Simulation summary

Crystal; Theory; Remark; Result
amorphous Te₀.₃₈Se₀.₃₁Sb₀.₁₉As₀.₁₂; r2SCAN+rVV10; a learned potential made the glass; "harmonic heat capacity at 100 K 0.188 J/(g K); harmonic heat capacity at 150 K 0.212 J/(g K); harmonic heat capacity at 200 K 0.222 J/(g K); harmonic heat capacity at 250 K 0.227 J/(g K); harmonic heat capacity at 300 K 0.230 J/(g K); harmonic heat capacity at 400 K 0.233 J/(g K)"
amorphous silicon zirconium strontium magnesium oxynitride (Si₀.₅₆Zr₀.₂₃Sr₀.₁₆Mg₀.₀₅O₀.₆₄₈N₀.₇₆₁); r2SCAN+rVV10; a learned potential made the glass; "harmonic heat capacity at 500 K 0.682 J/(g K); harmonic heat capacity at 600 K 0.718 J/(g K)"
amorphous Nb₀.₇₁Te₀.₂₉Ox; r2SCAN+rVV10; a learned potential made the glass; "harmonic heat capacity at 100 K 0.195 J/(g K); harmonic heat capacity at 150 K 0.287 J/(g K); harmonic heat capacity at 200 K 0.356 J/(g K); harmonic heat capacity at 250 K 0.408 J/(g K); harmonic heat capacity at 300 K 0.447 J/(g K); harmonic heat capacity at 400 K 0.498 J/(g K)"
amorphous Si₀.₅₉Sr₀.₃₃Ca₀.₀₈Ox; r2SCAN+rVV10; a learned potential made the glass; "harmonic heat capacity at 100 K 0.255 J/(g K); harmonic heat capacity at 150 K 0.369 J/(g K); harmonic heat capacity at 200 K 0.458 J/(g K); harmonic heat capacity at 250 K 0.529 J/(g K); harmonic heat capacity at 300 K 0.586 J/(g K); harmonic heat capacity at 400 K 0.670 J/(g K)"
amorphous Si63B21Mg16 oxynitride with 22% N; r2SCAN+rVV10; a learned potential made the glass; "harmonic heat capacity at 500 K 1.03 J/(g K); harmonic heat capacity at 600 K 1.10 J/(g K)"
amorphous Hf₀.₆₄Lu₀.₃₆Ox; r2SCAN+rVV10; a learned potential made the glass; "harmonic heat capacity at 100 K 0.117 J/(g K); harmonic heat capacity at 150 K 0.170 J/(g K); harmonic heat capacity at 200 K 0.212 J/(g K); harmonic heat capacity at 250 K 0.242 J/(g K); harmonic heat capacity at 300 K 0.264 J/(g K); harmonic heat capacity at 400 K 0.292 J/(g K)"
amorphous Si82Al18 oxynitride with 67% N; r2SCAN+rVV10; a learned potential made the glass; "harmonic heat capacity at 100 K 0.181 J/(g K); harmonic heat capacity at 150 K 0.336 J/(g K); harmonic heat capacity at 200 K 0.479 J/(g K); harmonic heat capacity at 250 K 0.603 J/(g K); harmonic heat capacity at 300 K 0.707 J/(g K); harmonic heat capacity at 400 K 0.863 J/(g K)"
amorphous Si₀.₆₇Li₀.₃₃Ox; r2SCAN+rVV10; a learned potential made the glass; "harmonic heat capacity at 100 K 0.301 J/(g K); harmonic heat capacity at 150 K 0.483 J/(g K); harmonic heat capacity at 200 K 0.634 J/(g K); harmonic heat capacity at 250 K 0.757 J/(g K); harmonic heat capacity at 300 K 0.858 J/(g K); harmonic heat capacity at 400 K 1.01 J/(g K)"
amorphous Te₀.₇₉Ge₀.₁₃Sb₀.₀₈; r2SCAN+rVV10; a learned potential made the glass; "harmonic heat capacity at 500 K 0.206 J/(g K); harmonic heat capacity at 600 K 0.207 J/(g K)"
amorphous SiCNH (atomic ratio Si:C:N:H = 8:63:7:22, 1.987 g/cc); r2SCAN+rVV10; a learned potential made the glass; "harmonic heat capacity at 500 K 1.35 J/(g K); harmonic heat capacity at 600 K 1.51 J/(g K)"
amorphous Ti43Nb29Si28 oxide; r2SCAN+rVV10; a learned potential made the glass; "harmonic heat capacity at 100 K 0.229 J/(g K); harmonic heat capacity at 150 K 0.358 J/(g K); harmonic heat capacity at 200 K 0.461 J/(g K); harmonic heat capacity at 250 K 0.542 J/(g K); harmonic heat capacity at 300 K 0.604 J/(g K); harmonic heat capacity at 400 K 0.691 J/(g K)"
amorphous Hf₀.₆₁La₀.₃₁Zr₀.₀₈Ox; r2SCAN+rVV10; a learned potential made the glass; "harmonic heat capacity at 100 K 0.133 J/(g K); harmonic heat capacity at 150 K 0.194 J/(g K); harmonic heat capacity at 200 K 0.239 J/(g K); harmonic heat capacity at 250 K 0.272 J/(g K); harmonic heat capacity at 300 K 0.296 J/(g K); harmonic heat capacity at 400 K 0.325 J/(g K)"
amorphous Si₀.₅₇B₀.₂₄Al₀.₁₉Ox; r2SCAN+rVV10; "a learned potential made the glass; the cells have voids"; "harmonic heat capacity at 100 K 0.276 J/(g K); harmonic heat capacity at 150 K 0.431 J/(g K); harmonic heat capacity at 200 K 0.564 J/(g K); harmonic heat capacity at 250 K 0.677 J/(g K); harmonic heat capacity at 300 K 0.772 J/(g K); harmonic heat capacity at 400 K 0.921 J/(g K)"
amorphous Te₀.₅₉Sb₀.₁₇Ge₀.₁₃Se₀.₁₁; r2SCAN+rVV10; a learned potential made the glass; "harmonic heat capacity at 500 K 0.216 J/(g K); harmonic heat capacity at 600 K 0.217 J/(g K)"
amorphous In₀.₈₁Mg₀.₁₉Ox; r2SCAN+rVV10; a learned potential made the glass; "harmonic heat capacity at 500 K 0.455 J/(g K); harmonic heat capacity at 600 K 0.468 J/(g K)"
amorphous Si65N18C17 at 2.502 g/cm³; r2SCAN+rVV10; a learned potential made the glass; "harmonic heat capacity at 500 K 0.926 J/(g K); harmonic heat capacity at 600 K 0.971 J/(g K)"
amorphous Hf₀.₅₁Al₀.₃₄Ti₀.₁₅Ox; r2SCAN+rVV10; a learned potential made the glass; "harmonic heat capacity at 100 K 0.136 J/(g K); harmonic heat capacity at 150 K 0.215 J/(g K); harmonic heat capacity at 200 K 0.280 J/(g K); harmonic heat capacity at 250 K 0.331 J/(g K); harmonic heat capacity at 300 K 0.370 J/(g K); harmonic heat capacity at 400 K 0.421 J/(g K)"
amorphous Si₀.₅Bi₀.₃₉Hf₀.₁₁Ox; r2SCAN+rVV10; a learned potential made the glass; "harmonic heat capacity at 500 K 0.412 J/(g K); harmonic heat capacity at 600 K 0.431 J/(g K)"
amorphous LaAlOx (La:Al = 89:11); r2SCAN+rVV10; a learned potential made the glass; "harmonic heat capacity at 100 K 0.180 J/(g K); harmonic heat capacity at 150 K 0.250 J/(g K); harmonic heat capacity at 200 K 0.296 J/(g K); harmonic heat capacity at 250 K 0.327 J/(g K); harmonic heat capacity at 300 K 0.348 J/(g K); harmonic heat capacity at 400 K 0.373 J/(g K)"
amorphous Ta₀.₅₈La₀.₄₂Ox; r2SCAN+rVV10; a learned potential made the glass; "harmonic heat capacity at 100 K 0.141 J/(g K); harmonic heat capacity at 150 K 0.200 J/(g K); harmonic heat capacity at 200 K 0.244 J/(g K); harmonic heat capacity at 250 K 0.277 J/(g K); harmonic heat capacity at 300 K 0.301 J/(g K); harmonic heat capacity at 400 K 0.333 J/(g K)"
amorphous As48Ga17Se35; r2SCAN+rVV10; "a learned potential made the glass; the alloy has partly unmixed"; "harmonic heat capacity at 100 K 0.222 J/(g K); harmonic heat capacity at 150 K 0.270 J/(g K); harmonic heat capacity at 200 K 0.293 J/(g K); harmonic heat capacity at 250 K 0.306 J/(g K); harmonic heat capacity at 300 K 0.313 J/(g K); harmonic heat capacity at 400 K 0.320 J/(g K)"
amorphous Si₀.₅La₀.₃₃Ti₀.₁₇Ox; r2SCAN+rVV10; a learned potential made the glass; "harmonic heat capacity at 500 K 0.609 J/(g K); harmonic heat capacity at 600 K 0.638 J/(g K)"
amorphous Si₀.₆₁B₀.₃₂Zn₀.₀₇Ox; r2SCAN+rVV10; a learned potential made the glass; "harmonic heat capacity at 100 K 0.284 J/(g K); harmonic heat capacity at 150 K 0.425 J/(g K); harmonic heat capacity at 200 K 0.546 J/(g K); harmonic heat capacity at 250 K 0.651 J/(g K); harmonic heat capacity at 300 K 0.741 J/(g K); harmonic heat capacity at 400 K 0.884 J/(g K)"
amorphous As27Te73; r2SCAN+rVV10; a learned potential made the glass; "harmonic heat capacity at 500 K 0.218 J/(g K); harmonic heat capacity at 600 K 0.218 J/(g K)"